{"formula": "KPbFe2Br8", "sg": "C2/m", "xc": "r²SCAN+U+rVV10", "magnetic moment per formula unit [μB]": 0.00}
{"formula": "Pb2Fe2O5", "sg": "P4mm", "xc": "r²SCAN+U", "magnetic moment per formula unit [μB]": 0.00}
{"formula": "NbCo3Ge2", "sg": "P4/mmm", "xc": "GAM", "remark": "another spin order may be lower", "total spin moment [μB per formula unit]": 1.60}
{"formula": "ZnNiGe2O6", "sg": "C2/c", "xc": "r²SCAN+U", "magnetic moment per formula unit [μB]": 0.00}